DFT results

Q: What does GGA-PBE give for a (10-10)-oriented slab of PdTe₂ (about 11 Å thick, with P for the outermost Te)?
A: The mean nearest-neighbour distance is 2.549 Å, the thickness between the outermost atoms is 8.263 Å and the substituent–host nearest-neighbor distance in the film is 2.406 Å.